Computed values

Compound & Space group & Method & Result \\
\hline
Sr2Pb2ErCu3O8 & P4/mmm & r2SCAN+U & zz component of the Sr electric-field-gradient tensor in its principal axis system -0.93 ×10²¹ V/m²; electric field gradient asymmetry η at the strontium nucleus 0.00; Sr quadrupolar coupling magnitude 6.85 MHz; highest Sr NQR frequency 1.14 MHz; zz component of the Pb electric-field-gradient tensor in its principal axis system -62.2 ×10²¹ V/m²; electric field gradient asymmetry η at the lead nucleus 0.00 \\
TiFe$_4$ZnSi$_2$ & P4/mmm & DFT-r2SCAN & D$_{calc}$ 7.18 g cm⁻³; formation energy with respect to competing phases 146 meV atom⁻¹; cohesive energy per atom 4.48 eV/atom; density of states at the Fermi energy 0.44 per eV per atom \\
Pb$_4$TiO$_6$ & Cc & r2SCAN shifted to the HSE06 gap & zero-frequency electronic refractive index 2.25; high-frequency dielectric constant 5.08; optical constant n at 589 nm 2.37; optical birefringence (λ → ∞) 0.095; 589 nm birefringence 0.129; Abbe value 14 \\
Y$_3$Rh$_9$B$_2$As & P$\bar{3}$m1 & DFT-r2SCAN & volume-normalised absorption cross-section of a small spherical particle in water over 400–700 nm 14 μm²/μm³; volume-normalised absorption cross-section of a small spherical particle in water over 700–1350 nm 2.7 μm²/μm³ \\